SrGeO3/SrTiO3 on SrTiO3(001) by a dielectric-dependent hybrid with spin–orbit coupling (remark: this method failed a lab check: barrier for electrons) → band offset CBM(SrTiO3) − CBM(SrGeO3) 1.38 eV
Ga0.9375In0.0625As/Ga0.6875Al0.3125As (substrate: GaAs(001)) by HSE06 with spin–orbit coupling → band offset CBM(Al0.3125Ga0.6875As) − CBM(In0.0625Ga0.9375As) 0.318 eV, band offset VBM(In0.0625Ga0.9375As) − VBM(Al0.3125Ga0.6875As) 0.209 eV, computed band gap Eg of Ga0.9375In0.0625As 1.19 eV, computed band gap Eg of Ga0.6875Al0.3125As 1.72 eV
GaAs/Ga0.25In0.75P (substrate: GaAs(001)) by HSE06 with spin–orbit coupling → band offset CBM(In0.75Ga0.25P) − CBM(GaAs) -0.055 eV, band offset VBM(GaAs) − VBM(In0.75Ga0.25P) 0.366 eV, computed band gap Eg of GaAs 1.304 eV, computed band gap Eg of Ga0.25In0.75P 1.615 eV
KTaO3/LaLu0.25Sc0.75O3 (substrate: KTaO3(001)) by a dielectric-dependent hybrid with spin–orbit coupling (remark: this method failed a lab check: barrier for electrons) → band offset CBM(LaSc0.75Lu0.25O3) − CBM(KTaO3) 2.712 eV